First-principles data

Crystal, Space group, Theory, Remark, Result
Zn6S3SeTe2, Cm, GGA-PBEsol, -, unit-cell volume 538.9 Å³; number of formula units Z 2
MgNi4O5(O2)2, "P2/c, #13", r²SCAN+U, -, unit-cell volume 354.5 Å³; number of formula units Z 2
CuZn2AlSe4, I-42m, r²SCAN+rVV10, -, unit-cell volume (Z = 2) 350.2 Å³
Ga2AlBN4, "P3m1, #156", GGA-PBEsol, -, unit-cell volume 78.47 Å³; number of atoms in the cell 8
V5Ge3, "I4/mcm, #140", GGA-PBEsol, -, unit-cell volume (Z = 4) 428.8 Å³; volume per atom 13.40 Å³
YGe2, P6/mmm, GGA-PBEsol, -, unit-cell volume (Z = 1) 62.87 Å³
Ta3Cr2MoCo3Pt3, "P-1, #2", PET-OMat-S (machine-learned potential), -, unit-cell volume (12 atoms) 170.1 Å³
SrCuPuO5, "C2/c, #15", r²SCAN, -, unit-cell volume 478.4 Å³; number of formula units Z 4; volume per atom 14.95 Å³
LaAlSi2S6, "R3, #146", r²SCAN, -, unit-cell volume (hexagonal axes) 705.6 Å³; number of atoms in the cell 30
GeSi3C3Sn, "Pm, #6", r²SCAN, -, unit-cell volume 228.9 Å³; number of formula units Z 2
Pb3SiC6, R3m, rev-vdW-DF2, -, "unit-cell volume (hexagonal axes, 30 atoms) 443.9 Å³"
Li3Sb, "Fm-3m, #225", PET-OMat-S+D3(BJ) (machine-learned potential), -, unit-cell volume 256.7 Å³; number of formula units Z 4; volume per atom 16.04 Å³
Ge2Po2Te3, "R-3m, #166", r²SCAN+D4, -, unit-cell volume (hexagonal axes) 655.2 Å³; number of atoms in the cell 21
NiZnGa, "Imma, #74", HSE, -, unit-cell volume (Z = 4) 180.2 Å³
Ta3O6N, "Cm, #8", HSE, -, unit-cell volume (Z = 6) 822.0 Å³
TlAgB2Cl8, "R-3, #148", r²SCAN+rVV10, -, "unit-cell volume (hexagonal axes, Z = 3) 806.4 Å³"
rhombohedral Ba2BiSbO6, -, GGA-PBEsol, -, unit-cell volume (hexagonal axes) 466.6 Å³; number of atoms in the cell 30
FeRh2In, Fm-3m, GGA-PBEsol, -, unit-cell volume 234.3 Å³; number of atoms in the cell 16
TaTiHf4Nb2Si8, "Cmmm, #65", PET-OMAD-S (machine-learned potential), -, unit-cell volume 518.4 Å³; number of formula units Z 2; volume per atom 16.20 Å³
Mg3ZnSi4P8, "P1, #1", GGA-PBEsol, -, unit-cell volume 325.1 Å³; number of formula units Z 1
CaMgGe, "F-43m, #216", GGA-PBEsol, -, unit-cell volume (Z = 4) 302.4 Å³
MnZnTe2, "R-3m, #166", GGA-PBEsol, -, "unit-cell volume (hexagonal axes, Z = 3) 265.4 Å³"
Zn4MoN4, "P2_1, #4", r²SCAN, -, unit-cell volume 905.0 Å³; number of formula units Z 8
MnPd2Al, "I4/mmm, #139", PET-OMat-S (machine-learned potential), not the ground state, unit-cell volume (Z = 2) 117.8 Å³; volume per atom 14.72 Å³
Mg5Al3, "Amm2, #38", GGA-PBEsol, -, unit-cell volume 315.8 Å³; number of formula units Z 2; volume per atom 19.74 Å³
BaCaCu2AsP, C2/m, HSE, -, unit-cell volume 521.6 Å³; number of formula units Z 4; volume per atom 21.73 Å³
Mg2Sn2GeO8, "C2, #5", r²SCAN, -, unit-cell volume 304.8 Å³; number of atoms in the cell 26
TaSi4C5, "R3m, #160", GGA-PBEsol, -, unit-cell volume (hexagonal axes) 333.5 Å³; number of atoms in the cell 30
Hg, "P6/mmm, #191", GGA-PBE, -, unit-cell volume (3 atoms) 88.75 Å³; volume per atom 29.58 Å³
Cu6S5, "R-3, #148", r²SCAN, -, "unit-cell volume (hexagonal axes, 33 atoms) 555.4 Å³"
SrAgSn, P63/mmc, optB86b-vdW, -, unit-cell volume (Z = 2) 162.7 Å³
YSi2NbO8, "I-4m2, #119", MACE-MPA-0+D3(BJ) (machine-learned potential), -, unit-cell volume 272.3 Å³; number of formula units Z 2